Formula & Space group & Method & Result \\
\hline
Ba2CuO2I2 & C2/m & r2SCAN+rVV10 & volume of the unit cell 823.8 Å³; number of atoms in the cell 28 \\
Ba2BiSbO5 & No. 4 & r2SCAN+D4 & volume of the unit cell 325.2 Å³; number of formula units Z 2 \\
KLaFeTaO6 & F-43m & PET-OMat-S (machine-learned potential) & volume of the unit cell (Z = 4) 496.4 Å³ \\
Zr4AlIn & Pmmn & PET-OMat-S (machine-learned potential) & volume of the unit cell 259.2 Å³; number of formula units Z 2 \\
NaLiTaNbO6 & No. 146 & LDA & volume of the unit cell (hexagonal axes) 343.7 Å³; number of formula units Z 3 \\
RaCeN2 & No. 166 & r²SCAN & volume of the unit cell (hexagonal axes, 12 atoms) 234.2 Å³ \\
β-cobalt metal & - & LDA & volume of the unit cell (4 atoms) 40.08 Å³ \\
Pb2TaTiO6 & No. 225 & GGA-PBEsol & volume of the unit cell 506.7 Å³; number of formula units Z 4 \\
Li2TaSe2 & P-4m2 & SevenNet-0 (machine-learned potential) & volume of the unit cell (Z = 1) 103.0 Å³ \\
NaW7 & No. 115 & PET-OMAD-S (machine-learned potential) & volume of the unit cell (8 atoms) 127.9 Å³ \\
nickel(II) stannate (NiSnO3) & No. 148 & r²SCAN & volume of the unit cell (hexagonal axes) 332.7 Å³; number of atoms in the cell 30 \\
Hg3BeS4 & No. 31 & r2SCAN+rVV10 & volume of the unit cell 353.1 Å³; number of atoms in the cell 16 \\